Pd6Sc5Zn (space group Immm, #71) by DFT-r2SCAN -> DOS at the Fermi level 0.52 per eV per atom
AsO8Sc2V (space group I-4m2, #119) by DFT-r2SCAN -> Sc 3d PDOS per atom integrated over occupied states 1.1, mean energy of the filled scandium 3d states measured from the valence band edge -2.66 eV, V 3d PDOS per atom integrated over occupied states 2.9, mean energy of the filled vanadium 3d states measured from the valence band edge -3.20 eV, As 4s PDOS per atom integrated over occupied states 0.5, mean energy of the filled arsenic 4s states measured from the valence band edge -8.23 eV
BiHf2Pt9 (space group P4/mmm, #123) by DFT-r2SCAN -> calculated bandgap energy 0.00 eV
MnSi2VY (space group I-4m2, #119) by r²SCAN with spin–orbit coupling -> μ_orb of V (spins ∥ c) -0.032 μB, orbital moment of V for a-axis magnetisation -0.026 μB
InRh5Y6 (space group Immm, #71) by DFT-r2SCAN -> Y 4d partial density of states at the Fermi level per eV per Y atom 0.40, Rh 4d partial density of states at the Fermi level per eV per Rh atom 0.47, In 5s partial density of states at the Fermi level per eV per In atom 0.062, In 5p partial density of states at the Fermi level per eV per In atom 0.48
Na4Hf2Ge3O12 (space group R-3c) by DFT-r2SCAN (remark: without LO-TO splitting) -> top zone-centre optical mode 938 cm^-1
CdLiO3Tl (space group P21/m, #11) by r²SCAN shifted to the HSE06 gap -> long-wavelength refractive index 2.28, optical dielectric constant 5.21, n at 589 nm 2.53, long-wavelength Δn 0.044, refractive-index anisotropy at 589 nm 0.226, lowest photon energy with direct absorption coefficient α_dir ≥ 1 μm⁻¹ 2.06 eV
Co4LaSn12 (space group Im-3, #204) by DFT-r2SCAN -> dNN(Co–Sn) 2.53 Å, dNN(La–Sn) 3.45 Å